PBEsol+DMFT predicts that Zr2W3TiC6 (P4mm) has a highest long-lived on-site d-electron moment in the paramagnetic (PM) phase of 0.019 Bohr magnetons, a largest instantaneous d-shell moment m_inst of 1.512 Bohr magnetons and a QP mass enhancement of 1.014.